(001) Ca$_3$VN$_3$ surface in #63, d$_{slab}$ = 10.0 Å
functional: HSE
theoretical band gap: 1.19 eV

ZnRh$_2$In in #225, at the lattice parameters of LiRh$_2$In
functional: CHGNet 0.3.0 (machine-learned potential)
lowest optical phonon at the zone centre (negative if imaginary): 93.24 cm⁻¹

ScCoGa$_5$ in #123
functional: r²SCAN
lowest plasma frequency of any direction: 3.69 eV
highest plasma frequency of any direction: 5.19 eV
plasma frequency along a: 5.19 eV
plasma frequency along b: 5.19 eV
plasma frequency along c: 3.69 eV
root-mean-square Fermi velocity: 6.86 10⁵ m/s

Sr$_{13}$Bi$_6$O$_4$ in #8
functional: r²SCAN
volume: 30.9 Å³ per atom

Mg5CrSe6 in C2/m
functional: r²SCAN
energy above hull: 45 meV/atom
cohesive energy: 3.57 eV/atom
density: 4.41 g/cm³

Ni$_6$Ir$_2$Ge in #2
functional: r²SCAN
energy of formation: -0.06 eV per atom

Zn$_3$InAlS$_6$ in #160
functional: rVV10
elastic constant C44: 13.64 GPa
Poisson's ratio (Hill average): 0.343

CoRh$_2$Ir$_9$ in #123
functional: r²SCAN
shear modulus: 208 GPa
Young's modulus: 518 GPa
Poisson ratio: 0.25
density: 19.9 g/cm³
hydrostatic bulk modulus: 342 GPa
universal anisotropy index: 0.22

kyanite (Al$_2$SiO$_5$) in #2, boron at the silicon position (B$_{Si}$), Wyck. 2i, x/a = 0.21, y/b = 0.7, z/c = 0.07
functional: HSE
remark: further charges may be stable
emission width at 300 K (electron capture at charge 0): 0.96 eV

PtNi$_2$Al in #119
functional: DFT-LDA
net moment: 0.00 μB per atom

ZrAg$_2$ in #63
functional: r²SCAN
energy of formation: -0.06 eV per atom

LiTi$_3$S$_6$ in #164
functional: r2SCAN+rVV10
theoretical band gap: 0.00 eV

K2Cd2F7 in Cmmm
functional: r²SCAN
magnetisation: 0.066 T
spin polarisation at Fermi level: -100 %

La$_3$CuSiS$_7$ in #173, fluorine at the sulfur position (F$_{S}$), Wyckoff 6c, x = 0.12, y = 0.59, z = 0.28, in the chemical potential limit that most favors the defect
functional: r2SCAN with HSE06 band edges
formation energy with Fermi level in mid gap: 0.76 eV

Mg2AlCr3S8 in R-3m, at 600 K
functional: r²SCAN
frequency below which heat is carried in 100 nm grains (50%): 88 cm-1
frequency below which heat is carried in 100 nm grains (90%): 232 cm-1

HfTaV in #74
functional: r²SCAN
density: 12.61 g/cm³
mean distance to the nearest neighbour: 2.763 Å
lattice constant a: 5.340 Å
lattice constant b: 5.590 Å
lattice constant c: 7.244 Å
mean distance from the V site to its 6 nearest neighbours: 2.656 Å